We ran r2SCAN with spin–orbit coupling on Ni₈Mg₂YLa (space group R3m) and found that its spin magnetisation is 0.09 T.
When Zn₁₆Cu₇Zr₆ (space group Fm-3m) is calculated with r2SCAN, the density is 7.85 g/cm³, the energy above competing phases is -7 meV/atom, the cohesive energy is 3.21 eV/atom and the states at Fermi level is 0.43 per eV per atom.
When Ti4SnC2As (space group P-6m2) is calculated with r2SCAN, the mean Bader basin volume (Ti) is 9.4 Å³, the mean Bader basin volume (Sn) is 26.3 Å³, the mean Bader basin volume (C) is 13.9 Å³ and the mean Bader basin volume (As) is 20.9 Å³.
When W₂TeSeS₂ (space group P3m1) is calculated with r2SCAN+rVV10, the shear modulus is 38.9 GPa, the Young's modulus is 94.3 GPa, the Poisson ratio is 0.21, the density is 8.65 g/cm³, the hydrostatic bulk modulus is 40.8 GPa and the universal anisotropy index is 4.6.
We ran r2SCAN on GaBiSeO₆ (space group P-31c) and found that its rms displacement along one axis at 0 K (Bi) is 0.032 Å, its rms displacement along one axis at 0 K (Ga) is 0.037 Å, its rms displacement along one axis at 0 K (Se) is 0.032 Å and its rms displacement along one axis at 0 K (O) is 0.055 Å.
When In₂Ag₂SiSe₆ (space group Cc) is calculated with r2SCAN+rVV10, the field gradient Vzz (Si) is -0.51 ×10²¹ V/m² and the field gradient's asymmetry (Si) is 0.67.
We ran r2SCAN on Ir5Pt (space group P4/mmm) and found that its interband ε2 (3 eV) is 17 and its interband ε2 (5 eV) is 6.1.
When VYbO₄ (space group I4₁/amd) is calculated with PBEsol, the mean electron mass is 1.11 electron masses.
We ran r2SCAN on RbK2CmV2O8 (space group P-3m1) and found that its energy above hull is 10 meV/atom, its cohesive energy is 5.47 eV/atom, its density is 4.41 g/cm³, its net moment is 0.00 μB per formula unit and its formation energy with spin-orbit coupling is -2.731 eV/atom.
When Rh5Pt (space group Cmmm) is calculated with r2SCAN, the shear modulus is 148 GPa and the Young's modulus is 377 GPa.
When Scᵢ in Sc₂SrF₈ (space group C2/m) (Δμ at the growth limit of lowest defect ΔHf) is calculated with r2SCAN with HSE06 band edges, the formation energy with Fermi level in mid gap is -3.65 eV.
We ran r2SCAN+rVV10 on amorphous titanium aluminum oxide (Al/(Ti+Al) = 0.17) (remark: a learned potential made the glass) and found that its density is 3.83 g/cm³.
When V₄YLa₃O₁₆ (space group C222) (calculated at 600 K) is calculated with r2SCAN, the frequency below which heat is carried (50%) is 60 cm-1 and the frequency below which heat is carried (90%) is 173 cm-1.
We ran r2SCAN on Ga₂Pt₃Sr₃ (space group Pnma) and found that its volume is 23.9 Å³ per atom.
We ran r2SCAN with HSE06 band edges on Cl_O in beta-Mo₂HfO₈ (space group C2/c) (Wyckoff site 8f, x = 0.13, y = 0.46, z = 0.66, optimal growth conditions for forming this defect) (remark: further charges may be stable) and found that its formation energy with Fermi level at valence band top (charge +1) is -1.53 eV and its formation energy with Fermi level at valence band top (charge 0) is 1.34 eV.
We ran r2SCAN with HSE06 band edges on Cr_Zn in ZnCd₂O₃ (space group Imm2) (remark: further charges may be stable; Its formation energy is below zero at every Fermi level, so either the crystal takes up this defect in bulk, or a competing phase that would limit it isn't listed) and found that its transition level below conduction band (+3/+2) is 0.95 eV.
We ran HSE06 on TiCaO₃ (space group Imma) and found that its calculated least direct gap is 3.83 eV and its calculated band gap with spin-orbit coupling is 3.75 eV. When TiCaO3 (Pnma) is measured, the band gap is 3.5 eV (approximate value). When TiCaO3 (orthorhombic perovskite, Pnma) is measured, the smallest direct gap is 3.5 eV (Gamma-Gamma, approximate).
We ran r2SCAN+rVV10 on Pa-3 PdSb2(111) on P-31m Ta2N(0001) and found that its work of separation is 3.28 J/m² and its shortest distance across is 2.54 Å.
When V_Ca in Ca₅P₈ (space group C2/m) (2a site (0, 0, 0), most favorable growth conditions for the defect) is calculated with r2SCAN with HSE06 band edges, the formation energy with Fermi level at valence band top (charge -2) is 3.90 eV.
We ran r2SCAN+SOC on Sr_Zn⁰ in ZnPtSr (space group P4/nmm) (supercell of 24 atoms) and found that its density of states within about 0.4 eV of the Fermi level is 0.349 states/eV per atom.
When Pt₄PdSe₈ (space group R-3m) is calculated with r2SCAN, the states at the Fermi level is 0.16 per eV per atom.
We ran HSE06 on Zn4SSePo2 (space group I-42m) (+2% uniaxial strain along [110]) and found that its calculated smallest direct gap is 0.905 eV.
We ran r2SCAN on WScB₄ (space group Immm) and found that its energy of formation is -0.67 eV per atom.
We ran r2SCAN+rVV10 on Ra₅Po₄S (space group Immm) and found that its mean Bader basin volume (Ra) is 35.2 Å³, its mean Bader basin volume (Po) is 61.4 Å³ and its mean Bader basin volume (S) is 45.1 Å³.